Simulation summary

## HfZr3C4 (space group Pm-3m)
DFT (r2SCAN) results
phonon-limited resistivity at 300 K: 16.8 μΩ cm

## Nb1 Si2 Ta1 Y2 (space group No. 115)
DFT-PBEsol results
phonon-limited resistivity at 300 K: 35.0 μΩ cm

## Fe5 Ir1 (space group No. 65)
DFT-PBEsol results
phonon-limited resistivity at 300 K: 11.0 μΩ cm

## FeSi-type PtGa
DFT (r2SCAN) results
phonon-limited resistivity at 300 K: 28.0 μΩ cm

## CsCl-type TiRu
DFT (r2SCAN) results
phonon-limited resistivity at 300 K: 5.2 μΩ cm

## As1 La1 Zn1 (space group No. 156), fixed LaAuAs cell
DFT-PBEsol results
remark: doubtful
phonon-limited resistivity at 300 K: 109.6 μΩ cm

## B2 Mo2 Ni1 (space group No. 71)
DFT-PBEsol results
phonon-limited resistivity at 300 K: 23.0 μΩ cm
measured: resistivity = 41.5 μΩ cm